With r2SCAN meta-GGA, we obtain for CaFe2S4 [C2/c, no. 15] a unit-cell volume (Z = 4) of 657.4 Å³ and a volume per atom of 23.48 Å³.

With EAM (force field), we obtain for copper a unit-cell volume (4 atoms) of 47.24 Å³.

With DFT-LDA, we obtain for Ge2CSi3N8 [Pm, no. 6] a unit-cell volume (14 atoms) of 140.4 Å³.

Calculations on HfSnO4 [Pnc2] with GGA-PBEsol yield a unit-cell volume of 144.0 Å³ and a number of atoms in the cell of 12.

With LAK, we obtain for K2PbBr6 [P4/mnc, no. 128] a unit-cell volume of 609.2 Å³, a number of atoms in the cell of 18 and a volume per atom of 33.85 Å³.

With PET-OMat-S (machine-learned potential), we obtain for Zr2ScRh3 [Immm, no. 71] a unit-cell volume (Z = 2) of 214.5 Å³.

With r2SCAN+U, we obtain for Ba2Mn(OH)6 [P2_1/c, no. 14] a unit-cell volume (Z = 2) of 329.4 Å³ and a volume per atom of 10.98 Å³.

Calculations on La8Mg3AgSi8 [P4/m, no. 83] with r2SCAN meta-GGA yield a unit-cell volume of 507.0 Å³ and a number of atoms in the cell of 20.

Calculations on YNiSiC [P4/nmm, no. 129] with r2SCAN meta-GGA yield a unit-cell volume (8 atoms) of 115.0 Å³.

With GGA-PBEsol, we obtain for SrCa5S6 [C2/m, no. 12] a unit-cell volume (24 atoms) of 553.4 Å³.

Calculations on Hf3S3Se2Te [P3m1, no. 156] with DFT-LDA yield a unit-cell volume (9 atoms) of 203.5 Å³ and a volume per atom of 22.61 Å³.

With r2SCAN meta-GGA, we obtain for Ti5O8 [Cm, no. 8] a unit-cell volume (Z = 2) of 280.3 Å³.